Simulation summary

* Ti₂RhCu₂Ge₂Si₂ [#129], compare: mixture: BEEF-vdW DFT formation energy E_form (BEEF-vdW) -0.404 eV per atom, formation energy uncertainty from the BEEF-vdW ensemble 0.135 eV per atom, ensemble spread of the energy of decomposition into competing phases 29 meV per atom, ensemble fraction with E < E(competing-phase mixture) 0.00 %